Simulation summary

[r²SCAN] Ru2NiGeSi2 (space group P4/mmm): calculated bandgap = 0.00 eV
[r²SCAN] CuGaSiSe4 (space group I-4, tetragonal): calculated bandgap = 1.88 eV